| Crystal | Symmetry | Case | Functional | Remark | Result |
|---|---|---|---|---|---|
| YSi | Cmcm | - | DFT (r2SCAN) | - | bulk modulus 89 GPa |
| Mn₂Ta | Fd-3m | - | DFT (r2SCAN) | - | sizes of spin moments (with spin-orbit coupling, Mn) 2.26 μB |
| CdTe(010) | Pbca | 4.6 Å thick film | hybrid DFT (HSE06) | - | surface energy 0.14 J/m² |
| UHgCl₄ | C2/c | - | r2SCAN+rVV10 | - | magnetisation 0.12 T |
| CuPtW | P4/nmm | under biaxial strain of +1% in the (110) plane | DFT (r2SCAN) | - | lowest optical phonon at the zone centre (negative if imaginary) 49.55 cm⁻¹ |
| TaVAl2 | P4/mmm | - | DFT (r2SCAN) | - | shear modulus 67.6 GPa; Young's modulus 177 GPa; Poisson ratio 0.31; density 7.69 g/cm³; hydrostatic bulk modulus 152 GPa; universal anisotropy index 10 |
| W2Ru3Ir3 | P-6m2 | - | hybrid DFT (HSE06) | - | density of states within about 0.4 eV of the Fermi level 0.334 states/eV per atom |
| Zn₁₁AgLa | C2/m | - | DFT (r2SCAN) | - | bulk modulus 89 GPa |
| AlInCa₃ | Cmcm | - | DFT (r2SCAN) | - | resistivity times mean free path along worst axis 18.9 ×10⁻¹⁶ Ω m² |
| C₃₂H₂₆N₂ | P-1 | - | r2SCAN+rVV10 | - | electron density of states mass 5.3 m_e; effective density of conduction states at 300 K 3.1e+20 per cm³; distance to the next conduction band 0.97 eV; hole density of states mass 17 m_e; effective density of valence states at 300 K 1.8e+21 per cm³; distance to the next valence band 0.13 eV |
| Zn₅PtIr | P4/mmm | - | DFT (r2SCAN) | - | states at the Fermi level per eV per atom of its element (Ir 5d) 0.40; states at the Fermi level per eV per atom of its element (Pt 5d) 0.16; states at the Fermi level per eV per atom of its element (Zn 3d) 0.010 |
| TiZn2 on β-Ga2O3(001) | - | - | r2SCAN with HSE06 band edges | this method failed its lab check | electron barrier 0.04 eV; hole barrier 4.14 eV |
| InAu₂Y | P6₃/mmc | - | DFT (r2SCAN) | - | bulk modulus 103 GPa |
| AcAuZn | P63/mmc | - | DFT (r2SCAN) | - | mean Bader basin volume (Ac) 26.1 Å³; mean Bader basin volume (Au) 30.5 Å³; mean Bader basin volume (Zn) 19.7 Å³ |
| cubic CaF₂(111) covered by hexagonal Nd(0001), lattice match 2 | - | - | r2SCAN+rVV10 | - | shortest distance across 2.43 Å; interface dipole 1.38 eV |
| Ir₂VTa | P4/mmm | - | DFT (r2SCAN) | - | permittivity at 633 nm (ε1) 8.6; permittivity at 633 nm (ε2) 22 |
| AgPd₄Te | P2₁/m | - | DFT (r2SCAN) | - | reflectance (450 nm) 53 %; reflectance (550 nm) 54 %; reflectance (633 nm) 58 %; reflectance (650 nm) 59 % |
| Al₃Pd₂Ti₃ | Immm | - | DFT (r2SCAN) | - | absorption of a small sphere in water (400 to 700 nm) 16 μm²/μm³; absorption of a small sphere in water (700 to 1350 nm) 4.5 μm²/μm³ |
| ZnMg₄Ba | Pmma | - | DFT (r2SCAN) | - | unscreened plasma energy of free electrons 3.65 eV; least unscreened plasma energy over polarisations 2.27 eV; lowest plasmon 9.61 eV; plasmonic quality −ε1/ε2 at 633 nm 0.57; sunlight absorbed by an opaque piece 32 %; daylight through a 10 nm film 21 % |
| Ga₂SrO₄ | P2₁/c | Ga self-interstitial (Gaᵢ) | hybrid DFT (HSE06) | - | transition level above valence band (+3/+1) 3.01 eV; transition level below conduction band (+3/+1) 1.92 eV |
| ZnCa₂P₂ | Cmc2₁ | - | r2SCAN + spin-orbit coupling | - | undoped Seebeck coefficient (a, 600 K) -456 μV/K; undoped Seebeck coefficient (a, 900 K) -370 μV/K; undoped Seebeck coefficient (b, 600 K) 270 μV/K; undoped Seebeck coefficient (b, 900 K) 229 μV/K; undoped Seebeck coefficient (c, 900 K) -87 μV/K |
| TiHfN₂S | I4mm | under biaxial strain of -1% in the (001) plane | hybrid DFT (HSE06) | - | lattice constant a 3.831 Å; lattice constant c 12.25 Å; density 5.292 g/cm³; mean distance to the nearest neighbour 2.078 Å; shortest distance from Ti to its first shell of neighbours 2.024 Å; longest distance from Ti to its first shell of neighbours 2.230 Å |
| NbTa₅C₃ | P3m1 | W-for-Ta substitution (WTa) (site 4 of 5), 1-in-20 replacement | PET-MAD-S 1.6 (machine-learned potential) | - | substitution energy 0.95 eV |
| Na2CaNpTe4 | P2/m | - | r2SCAN+rVV10 | - | electron mass (at 15° from a) 2.0 m_e; electron mass (along b) 3.2 m_e; electron mass (at 15° from the normal to the ab plane) 4.2 m_e |
| Al₂In₅Hf₄ | P2/m | - | DFT (r2SCAN) | - | plasma frequency 2.89 eV; rms Fermi velocity 3.64 ×10⁵ m/s; resistivity times mean free path 24.8 ×10⁻¹⁶ Ω m²; lowest plasma frequency 1.80 eV; highest plasma frequency 3.84 eV; resistivity times mean free path along best axis 16.7 ×10⁻¹⁶ Ω m² |
| La₆Ge₂SbTe₃ | C2/m | - | r2SCAN+rVV10 | - | resistivity times mean free path along worst axis 60.2 ×10⁻¹⁶ Ω m² |
| Al₃SrGe₃ | R-3 | - | DFT (r2SCAN) | metallic, and in good metals electrons carry most of the heat | bulk over shear modulus 1.75; longitudinal sound speed 4.75 km/s; transverse sound speed 2.71 km/s; mean sound speed 3.01 km/s; Debye temperature 309 K; minimum lattice thermal conductivity 0.67 W/(m K) |
| Pb5STe2Se2 | Imm2 | - | SevenNet-l3i5 (machine-learned potential) | - | energy of formation -0.48 eV per atom |
| Pu₂CrK₃S₆ | C2/m | - | DFT (r2SCAN) | - | nearest neighbours (Cr–S) 2.53 Å; nearest neighbours (Pu–S) 2.79 Å; nearest neighbours (K–S) 3.13 Å |
| Y₆CaO₆N₂ | Fm-3m | - | DFT (r2SCAN) | - | least plasma energy over polarisations 4.34 eV; ratio of the second-greatest to the greatest of the three principal plasma energies 1; share of sunlight that a flat surface absorbs 49 %; transmittance of daylight through a film 10 nm thick 90 %; plasmonic quality −ε1/ε2 at 633 nm 0.78; reflectance at 633 nm 43 % |
| ZnBa₂S₃(101) | Pnma | Ba termination above 2 S and BaS | r2SCAN+rVV10 | - | filled surface states above valence top 0.44 eV; tensile surface stress averaged over directions -0.1 N/m |
| AlAg₂Ca₆ | Immm | - | DFT (r2SCAN) | - | states at the Fermi level per eV per atom of its element (Ca 3d) 0.56; states at the Fermi level per eV per atom of its element (Ag 4d) 0.029; states at the Fermi level per eV per atom of its element (Al 3p) 0.95 |